Calculated properties

Q: What does DFT (r2SCAN) give for FeCuSb₂ [P3̄m1]?
A: The 450 nm reflectance is 61 %, the 550 nm reflectance is 62 %, the 633 nm reflectance is 65 % and the 650 nm reflectance is 65 %.

Task: estimate the DFT (r2SCAN) result for BaNiIrSi₂ [I4̄m2].
Answer: 450 nm reflectance 36 %, 550 nm reflectance 47 %, 633 nm reflectance 56 % and 650 nm reflectance 57 %

Q: What does DFT (r2SCAN) give for SrRu2Ga5 [Immm]?
A: The 450 nm reflectance is 48 %, the 550 nm reflectance is 55 %, the 633 nm reflectance is 59 % and the 650 nm reflectance is 60 %.

Q: What does DFT (r2SCAN) give for CeCu2In [Fm-3m]?
A: The 450 nm reflectance is 37 %, the 550 nm reflectance is 38 %, the 633 nm reflectance is 51 % and the 650 nm reflectance is 54 %.

Task: estimate the DFT (r2SCAN) result for YAu₂In₃ [Pmc2₁].
Answer: 450 nm reflectance 67 %, 550 nm reflectance 68 %, 633 nm reflectance 68 % and 650 nm reflectance 68 %

Task: estimate the DFT (r2SCAN) result for Mo₂NiB₂ [Immm].
Answer: 450 nm reflectance 52 %, 550 nm reflectance 56 %, 633 nm reflectance 56 % and 650 nm reflectance 57 %

Q: What does DFT (r2SCAN) give for CaLaCu₁₀ [Pmmm]?
A: The 450 nm reflectance is 50 %, the 550 nm reflectance is 58 %, the 633 nm reflectance is 64 % and the 650 nm reflectance is 67 %.

Task: estimate the DFT (r2SCAN) result for La₂RhCu₃Ge₄ [P4̄m2].
Answer: 450 nm reflectance 49 %, 550 nm reflectance 52 %, 633 nm reflectance 52 % and 650 nm reflectance 52 %

Q: What does DFT (r2SCAN) give for Zr₃Ni₄Si₄ [Immm]?
A: The 450 nm reflectance is 46 %, the 550 nm reflectance is 50 %, the 633 nm reflectance is 51 % and the 650 nm reflectance is 51 %.

Task: estimate the DFT (r2SCAN) result for MgGa₃Al₂ [Cmmm].
Answer: 450 nm reflectance 90 %, 550 nm reflectance 87 %, 633 nm reflectance 88 % and 650 nm reflectance 87 %

Task: estimate the DFT (r2SCAN) result for Hf₂Zn₂Ga [Cmmm].
Answer: 450 nm reflectance 48 %, 550 nm reflectance 50 %, 633 nm reflectance 52 % and 650 nm reflectance 52 %

Q: What does DFT (r2SCAN) give for Y₃In₂Al₂ [C2/m]?
A: The 450 nm reflectance is 45 %, the 550 nm reflectance is 48 %, the 633 nm reflectance is 51 % and the 650 nm reflectance is 51 %.

Q: What does DFT (r2SCAN) give for MgPtZn2 [Pmmn]?
A: The 450 nm reflectance is 40 %, the 550 nm reflectance is 66 %, the 633 nm reflectance is 73 % and the 650 nm reflectance is 73 %.

Q: What does DFT (r2SCAN) give for IrZn₂Ga [P6₃/mmc]?
A: The 450 nm reflectance is 45 %, the 550 nm reflectance is 44 %, the 633 nm reflectance is 41 % and the 650 nm reflectance is 40 %.

Q: What does DFT (r2SCAN) give for Zr2Cu4Zn5 [Fmmm]?
A: The 450 nm reflectance is 52 %, the 550 nm reflectance is 62 %, the 633 nm reflectance is 64 % and the 650 nm reflectance is 64 %.

Task: estimate the r²SCAN+rVV10 result for Au₃Bi₂Sb [Cmcm].
Answer: 450 nm reflectance 55 %, 550 nm reflectance 61 %, 633 nm reflectance 65 % and 650 nm reflectance 67 %

Task: estimate the DFT (r2SCAN) result for Y₅Ru₄Cu [P4/mmm].
Answer: 450 nm reflectance 37 %, 550 nm reflectance 52 %, 633 nm reflectance 49 % and 650 nm reflectance 50 %

Q: What does DFT (r2SCAN) give for Nb₃Rh₂Au [P4/mmm]?
A: The 450 nm reflectance is 54 %, the 550 nm reflectance is 63 %, the 633 nm reflectance is 64 % and the 650 nm reflectance is 63 %.

Q: What does DFT (r2SCAN) give for ScPd₆Pt [P4/mmm]?
A: The 450 nm reflectance is 61 %, the 550 nm reflectance is 58 %, the 633 nm reflectance is 56 % and the 650 nm reflectance is 57 %.

Q: What does DFT (r2SCAN) give for LaPd₅As₂ [Immm]?
A: The 450 nm reflectance is 43 %, the 550 nm reflectance is 46 %, the 633 nm reflectance is 48 % and the 650 nm reflectance is 50 %.

Task: estimate the DFT (r2SCAN) result for La₈Rh₃IrAu₄ [R3̄m].
Answer: 450 nm reflectance 44 %, 550 nm reflectance 51 %, 633 nm reflectance 63 % and 650 nm reflectance 63 %

Task: estimate the DFT (r2SCAN) result for Zr₃NbZn₂ [Cmmm].
Answer: 450 nm reflectance 56 %, 550 nm reflectance 55 %, 633 nm reflectance 52 % and 650 nm reflectance 52 %

Task: estimate the DFT (r2SCAN) result for Ag5Al3 [Pmm2].
Answer: 450 nm reflectance 71 %, 550 nm reflectance 76 %, 633 nm reflectance 80 % and 650 nm reflectance 80 %

Q: What does DFT (r2SCAN) give for La₂Au₄SnGe₃ [P4̄m2]?
A: The 450 nm reflectance is 52 %, the 550 nm reflectance is 54 %, the 633 nm reflectance is 54 % and the 650 nm reflectance is 54 %.